First-principles data

Formula	Space group	Theory	Mean-field estimate of the ordering temperature [K]	θCW [K]	Energy span of the magnon dispersion [meV]	max. magnon speed [km/s]
Rb2Cu(CO3)2	C2/m, monoclinic	r2SCAN+U	235	-235	121	91